{"formula": "F6O4STe2", "sg": "#19", "xc": "r²SCAN", "Raman shift Δν̃ of the most intense peak [1/cm]": 523, "area fraction of the most intense Raman line in per cent": 12, "scattering efficiency of the strongest Raman-active phonon [×10⁻⁹ per cm per sr]": 98, "combined scattering efficiency of all Raman-active modes [×10⁻⁹ per cm per sr]": 830, "average electronic dielectric constant": 2.67}
{"formula": "CeCu2Na2S4", "sg": "#12", "xc": "r²SCAN", "average Na Bader charge [e]": 0.88, "average Ce Bader charge [e]": 1.88, "average Cu Bader charge [e]": 0.46, "average S Bader charge [e]": -1.14}
{"formula": "C2H12F4N2O2V", "sg": "#4", "xc": "r2SCAN+U+rVV10", "energy above the convex hull [meV/atom]": 62, "mass per unit volume [g/cm3]": 2.05}
{"formula": "In2La3Sc", "sg": "#72", "xc": "r²SCAN", "magnetisation μ0M [T]": 0.13, "spin polarization at the Fermi level [%]": 75}
{"formula": "Cs3Te6Th2Tl", "sg": "#12", "xc": "r2SCAN+rVV10 shifted to the HSE06 gap", "calculated absorption onset energy minus bandgap [eV]": 0.81, "energy at which direct absorption first reaches 10 per micrometre [eV]": 2.31, "linear absorption coefficient (direct transitions, 589 nm) [per μm]": 0.64, "theoretical maximum power conversion efficiency of a 0.5 μm thick solar cell from direct absorption [%]": 14.4}
{"formula": "Ge4NiPt2(11-20) surface", "sg": "#166", "case": "3.9 Å film", "xc": "GGA-PBEsol", "remark": "doubtful: the cells may differ in a second way, such as a distortion that only some of them made, so their differences needn't come from the stated change", "workfunction [eV]": 4.59}
{"formula": "NiSc2Se", "sg": "#63", "xc": "r²SCAN", "average Bader volume per Sc atom [Å3]": 11.6, "average Bader volume per Ni atom [Å3]": 22.6, "average Bader volume per Se atom [Å3]": 28.5}
{"formula": "Hf3Se4", "sg": "#176", "xc": "r²SCAN", "wavelength of the dip in R(λ) [nm]": 540, "minimum reflectance of the dip [%]": 23}